Simulation summary

1. La$_{2}$Ag$_{7}$Al$_{3}$ [P2/m]: r²SCAN partial DOS of La 5d states at E$_{F}$ per eV and La atom 0.94, partial DOS of La 4f states at E$_{F}$ per eV and La atom 0.10, partial DOS of Ag 4d states at E$_{F}$ per eV and Ag atom 0.052, partial DOS of Al 3p states at E$_{F}$ per eV and Al atom 0.47